B2AsP (R3m), 1 + 1 superlattice
functional: PET-OMat-S (machine-learned potential)
κ_l,avg (300 K): 293.3 W m⁻¹ K⁻¹
κ_L (⊥ c, 300 K): 328.8 W m⁻¹ K⁻¹
c-axis lattice thermal conductivity at room temperature: 222.3 W m⁻¹ K⁻¹
average lattice thermal conductivity of the isotopically pure crystal at room temperature: 310.7 W m⁻¹ K⁻¹

NaCl-type strontium monotelluride
functional: PBEsol
κ_l,avg (300 K): 9.444 W m⁻¹ K⁻¹
average lattice thermal conductivity of the isotopically pure crystal at room temperature: 9.757 W m⁻¹ K⁻¹